Within r2SCAN+rVV10 with HSE06 band edges, the cubic PbTe(110)/monoclinic As2Te3(001) heterointerface is found to have a VBM of PbTe relative to As2Te3 of 0.129 eV and a CBM of PbTe relative to As2Te3 of -0.151 eV.